We ran vdW-DF-cx on cadmium replacing indium (CdIn) in InGaS₂ [P6̄m2, no. 187] (with 25% cadmium) (remark: doubtful) and found that its total magnetic moment per cell is 0.156 Bohr magnetons and its largest local magnetic moment (spin contribution) is 0.045 Bohr magnetons.

We ran r2SCANh on a neutral tin-site vacancy (VSn) in SnSi₇ [P4̄3m, no. 215] (32 atoms per supercell) (remark: doubtful) and found that its total magnetic moment per cell is 0.500 Bohr magnetons and its largest local magnetic moment (spin contribution) is 0.041 Bohr magnetons.

When a neutral zirconium-site vacancy (VZr) in Zr₃SiO₈ [P4̄3m, no. 215] (48 atoms per supercell) is calculated with DFT-r2SCAN, the total magnetic moment per cell is 4.001 Bohr magnetons and the largest local magnetic moment (spin contribution) is 0.657 Bohr magnetons.

We ran DFT (LDA) on mercury replacing gallium (HgGa) in Cu₂InGaO₄ [Pmma, no. 51] (substituted fraction x = 1/4) and found that its total magnetic moment per cell is 0.942 Bohr magnetons and its largest local magnetic moment (spin contribution) is 0.086 Bohr magnetons.

When barium replacing rubidium (BaRb) in CsRbNiF₆ [F4̄3m, no. 216] (substituted fraction x = 1/4) is calculated with DFT-PBE, the total magnetic moment per cell is 1 Bohr magnetons and the largest local magnetic moment (spin contribution) is 0.201 Bohr magnetons.

When a neutral tin-site vacancy (VSn) in Mg₂SnGeO₆ [R3, no. 146] (40 atoms per supercell) is calculated with DFT-PBEsol, the total magnetic moment per cell is 4.001 Bohr magnetons and the largest local magnetic moment (spin contribution) is 0.501 Bohr magnetons.

When a neutral iodine-site vacancy (VI) in SbI₃ [P3̄1m, no. 162] (24 atoms per supercell) is calculated with DFT (LDA) (remark: doubtful: the moment doesn't fit the electron count, so bands are partly filled on this k-mesh), the total magnetic moment per cell is 0.505 Bohr magnetons and the largest local magnetic moment (spin contribution) is 0.057 Bohr magnetons.

We ran WC on a neutral germanium-site vacancy (VGe) (site 4 of 6) in SnSi₅Ge₆ [Cm, no. 8] (36 atoms per supercell) and found that its total magnetic moment per cell is 0.034 Bohr magnetons and its largest local magnetic moment (spin contribution) is 0.014 Bohr magnetons.

We ran HSE03 on a neutral As vacancy (site 4 of 5) in Ga2In3As5 [Cm] (40-atom cell) (remark: doubtful) and found that its total magnetic moment per cell is 0.500 Bohr magnetons and its largest local magnetic moment (spin contribution) is 0.037 Bohr magnetons.

When indium replacing zirconium (InZr) (8-fold site) in Zr₃GeO₈ [I4̄2m, no. 121] (substituted fraction x = 1/6) is calculated with DFT-HSE06 (remark: doubtful), the total magnetic moment per cell is 0.250 Bohr magnetons and the largest local magnetic moment (spin contribution) is 0.046 Bohr magnetons.

We ran r2SCAN+rVV10 on a neutral nitrogen-site vacancy (VN) (next to 3 Ga and 1 In) in InGaAlN₃ [P3m1, no. 156] (24 atoms per supercell) (remark: doubtful) and found that its total magnetic moment per cell is 0.125 Bohr magnetons and its largest local magnetic moment (spin contribution) is 0.015 Bohr magnetons.

We ran DFT-PBEsol on carbon replacing nitrogen (CN) (site 1 of 2) in β-Si₃N₄ [P6₃/m, no. 176] (substituted fraction x = 1/24) and found that its total magnetic moment per cell is 1 Bohr magnetons and its largest local magnetic moment (spin contribution) is 0.348 Bohr magnetons.

When a neutral calcium-site vacancy (VCa) in LiCaN [Pnma, no. 62] (24 atoms per supercell) is calculated with DFT-r2SCAN, the total magnetic moment per cell is 2 Bohr magnetons and the largest local magnetic moment (spin contribution) is 0.464 Bohr magnetons.

When a neutral zinc-site vacancy (VZn) in CdZnO₂ [P4̄m2, no. 115] (32 atoms per supercell) is calculated with DFT-r2SCAN (remark: doubtful), the total magnetic moment per cell is 1.911 Bohr magnetons.

We ran DFT-PBE on Ag substituting for Cd (next to 4 Te) in CdZnSeTe [P3m1] (1 in 8) (remark: doubtful: the moment doesn't fit the electron count, so bands are partly filled on this k-mesh) and found that its total magnetic moment per cell is 0.546 Bohr magnetons and its largest local magnetic moment (spin contribution) is 0.137 Bohr magnetons.

We ran vdW-DF-C09 on lead replacing aluminum (PbAl) in alpha-LiAlO₂ [R3̄m, no. 166] (+1% equibiaxial strain in (0001) ∥ cubic {111}, replacing 1 in every 13) and found that its total magnetic moment per cell is 1 Bohr magnetons and its largest local magnetic moment (spin contribution) is 0.249 Bohr magnetons.

When aluminum replacing magnesium (AlMg) in MgZnCl₄ [P4̄m2, no. 115] (substituted fraction x = 1/4) is calculated with DFT-PBEsol (remark: doubtful: the moment doesn't fit the electron count, so bands are partly filled on this k-mesh), the total magnetic moment per cell is 0.778 Bohr magnetons and the largest local magnetic moment (spin contribution) is 0.587 Bohr magnetons.

When the neutral lithium interstitial (Liᵢ) in WMoSe₄ [P6̄m2, no. 187] (24 atoms per supercell) is calculated with rVV10 (remark: doubtful), the total magnetic moment per cell is 0.299 Bohr magnetons and the largest local magnetic moment (spin contribution) is 0.094 Bohr magnetons.

When phosphorus replacing selenium (PSe) (next to 1 Cd and 3 Mg) in MgCdSe₂ [P3m1, no. 156] (with 25% phosphorus) is calculated with DFT (LDA) (remark: doubtful), the total magnetic moment per cell is 0.001 Bohr magnetons and the largest local magnetic moment (spin contribution) is 0.000 Bohr magnetons.

When arsenic replacing carbon (AsC) (site 2 of 5) in SnSi₄C₅ [R3m, no. 160] (substituted fraction x = 1/15) is calculated with DFT-HSE06 (remark: doubtful), the total magnetic moment per cell is 0.500 Bohr magnetons and the largest local magnetic moment (spin contribution) is 0.020 Bohr magnetons.